Calculated properties

Task: estimate the r2SCAN+U shifted to the HSE06 gap result for rhombohedral Sc$_{2}$AlMoO$_{6}$ [R3].
Answer: n$_{∞}$ 2.13, high-frequency dielectric constant 4.55, real part of the complex refractive index at 589 nm 2.20, Δn(λ → ∞) 0.061, refractive-index anisotropy at 589 nm 0.070 and ν$_{d}$ 22

Q: What does r2SCAN+U shifted to the HSE06 gap give for monoclinic FeReF$_{6}$ [C2/m]?
A: The n$_{∞}$ is 1.59, the high-frequency dielectric constant is 2.51, the real part of the complex refractive index at 589 nm is 1.61, the Δn(λ → ∞) is 0.008, the refractive-index anisotropy at 589 nm is 0.009 and the ν$_{d}$ is 37.

Q: What does r2SCAN+rVV10 shifted to the HSE06 gap give for monoclinic C$_{15}$H$_{12}$ClN$_{5}$O [P2$_{1}$]?
A: The n$_{∞}$ is 1.84, the high-frequency dielectric constant is 3.39, the real part of the complex refractive index at 589 nm is 1.91, the Δn(λ → ∞) is 0.201, the refractive-index anisotropy at 589 nm is 0.252 and the ν$_{d}$ is 15.

Task: estimate the r2SCAN shifted to the HSE06 gap result for rhombohedral LiTl$_{2}$Rh$_{3}$F$_{12}$ [R$\bar{3}$m].
Answer: n$_{∞}$ 1.79, high-frequency dielectric constant 3.22, real part of the complex refractive index at 589 nm 1.84, Δn(λ → ∞) 0.044, refractive-index anisotropy at 589 nm 0.072 and ν$_{d}$ 20